Computed values

DFT (r2SCAN) gives Y2Ru2Si2C (C2/m, No. 12) an ε2 at 3 eV excluding the intraband (Drude) term of 14 and an ε2 at 5 eV excluding the intraband (Drude) term of 8.3.
DFT (r2SCAN) predicts that Mg7In5 (C2/m, No. 12) has an ε2 at 0.5 eV excluding the intraband (Drude) term of 203, an ε2 at 0.75 eV excluding the intraband (Drude) term of 106, an ε2 at 1 eV excluding the intraband (Drude) term of 69, an ε2 at 1.25 eV excluding the intraband (Drude) term of 57, an ε2 at 1.5 eV excluding the intraband (Drude) term of 34 and an ε2 at 2 eV excluding the intraband (Drude) term of 16.
DFT (r2SCAN) predicts that Cu7Sn (Fm-3m, No. 225) has an ε2 at 0.5 eV excluding the intraband (Drude) term of 117, an ε2 at 0.75 eV excluding the intraband (Drude) term of 73, an ε2 at 1 eV excluding the intraband (Drude) term of 37, an ε2 at 1.25 eV excluding the intraband (Drude) term of 16, an ε2 at 1.5 eV excluding the intraband (Drude) term of 10 and an ε2 at 2 eV excluding the intraband (Drude) term of 8.6.
DFT (r2SCAN) predicts that YRh2B2 (I4/mmm) has an ε2 at 3 eV excluding the intraband (Drude) term of 11 and an ε2 at 5 eV excluding the intraband (Drude) term of 7.2.
DFT (r2SCAN) predicts that VWCr2 (Fm-3m) has an ε2 at 0.5 eV excluding the intraband (Drude) term of 33, an ε2 at 0.75 eV excluding the intraband (Drude) term of 22, an ε2 at 1 eV excluding the intraband (Drude) term of 20, an ε2 at 1.25 eV excluding the intraband (Drude) term of 22, an ε2 at 1.5 eV excluding the intraband (Drude) term of 21 and an ε2 at 2 eV excluding the intraband (Drude) term of 34.
DFT (r2SCAN) gives HoAgPb (P63mc) an ε2 at 0.5 eV excluding the intraband (Drude) term of 4.7, an ε2 at 0.75 eV excluding the intraband (Drude) term of 12, an ε2 at 1 eV excluding the intraband (Drude) term of 25, an ε2 at 1.25 eV excluding the intraband (Drude) term of 17, an ε2 at 1.5 eV excluding the intraband (Drude) term of 16 and an ε2 at 2 eV excluding the intraband (Drude) term of 30.
DFT (r2SCAN) gives YbZn2 (Imma) an ε2 at 0.5 eV excluding the intraband (Drude) term of 93, an ε2 at 0.75 eV excluding the intraband (Drude) term of 69, an ε2 at 1 eV excluding the intraband (Drude) term of 45, an ε2 at 1.25 eV excluding the intraband (Drude) term of 31, an ε2 at 1.5 eV excluding the intraband (Drude) term of 24 and an ε2 at 2 eV excluding the intraband (Drude) term of 18.
DFT (r2SCAN) predicts that AlTi3N4 (Pm-3m, No. 221) has an ε2 at 0.5 eV excluding the intraband (Drude) term of 17, an ε2 at 0.75 eV excluding the intraband (Drude) term of 7.8, an ε2 at 1 eV excluding the intraband (Drude) term of 8.4, an ε2 at 1.25 eV excluding the intraband (Drude) term of 4.0, an ε2 at 1.5 eV excluding the intraband (Drude) term of 2.3 and an ε2 at 2 eV excluding the intraband (Drude) term of 1.5.
DFT (r2SCAN) gives LaMgPd (Pnma, No. 62) an ε2 at 3 eV excluding the intraband (Drude) term of 8.7 and an ε2 at 5 eV excluding the intraband (Drude) term of 5.5.
DFT (r2SCAN) gives ScMn2B4 (Immm, No. 71) an ε2 at 0.5 eV excluding the intraband (Drude) term of 45, an ε2 at 0.75 eV excluding the intraband (Drude) term of 28, an ε2 at 1 eV excluding the intraband (Drude) term of 23, an ε2 at 1.25 eV excluding the intraband (Drude) term of 21, an ε2 at 1.5 eV excluding the intraband (Drude) term of 20 and an ε2 at 2 eV excluding the intraband (Drude) term of 22.
DFT (r2SCAN) gives V4AlSn (Cmmm, No. 65) an ε2 at 0.5 eV excluding the intraband (Drude) term of 11, an ε2 at 0.75 eV excluding the intraband (Drude) term of 15, an ε2 at 1 eV excluding the intraband (Drude) term of 17, an ε2 at 1.25 eV excluding the intraband (Drude) term of 17, an ε2 at 1.5 eV excluding the intraband (Drude) term of 20 and an ε2 at 2 eV excluding the intraband (Drude) term of 25.
DFT (r2SCAN) predicts that Hf2Au6Ga (C2/m, No. 12) has an ε2 at 0.5 eV excluding the intraband (Drude) term of 36, an ε2 at 0.75 eV excluding the intraband (Drude) term of 37, an ε2 at 1 eV excluding the intraband (Drude) term of 34, an ε2 at 1.25 eV excluding the intraband (Drude) term of 32, an ε2 at 1.5 eV excluding the intraband (Drude) term of 27 and an ε2 at 2 eV excluding the intraband (Drude) term of 22.